First-principles data

| Crystal | Symmetry | Method | Result |
|---|---|---|---|
| tetragonal W$_{3}$Ti$_{5}$ | P4/mmm | r2SCAN | cell volume V 131.3 Å³; number of atoms in the cell 8 |
| trigonal Sn$_{2}$CuAu | P$\bar{3}$m1 | r2SCAN | cell volume V (12 atoms) 249.1 Å³ |
| Pb4Se3Te | C2/m | PBEsol | cell volume V 473.4 Å³; number of formula units Z 2 |
| hexagonal BiAlBa$_{6}$Sb | P$\bar{6}$ | PBEsol | cell volume V 371.0 Å³; number of formula units Z 1 |